Formula, Symmetry, Functional, Result
potassium magnesium phosphate, #4, r2SCAN, cell volume 406.3 Å³; number of formula units Z 4; volume per atom 14.51 Å³
SiSnGe2O8, #65, SevenNet-0 (machine-learned potential), cell volume 239.6 Å³; number of atoms in the cell 24
NiIr4, I4/m, r2SCAN, cell volume (Z = 2) 135.8 Å³
Hf5Hg4Al, P4/mmm, MS-B86bl, cell volume (10 atoms) 199.7 Å³; volume per atom 19.97 Å³
In3GaAs3Sb, #25, BEEF-vdW, cell volume 242.2 Å³; number of atoms in the cell 8; volume per atom 30.27 Å³
RbAg2TlSe2, #164, TPSSh, cell volume 168.3 Å³; number of atoms in the cell 6; volume per atom 28.05 Å³
V4CAs2N, #164, r2SCAN, cell volume 94.72 Å³; number of formula units Z 1
BaSn5, #191, r2SCAN, cell volume 182.3 Å³; number of formula units Z 1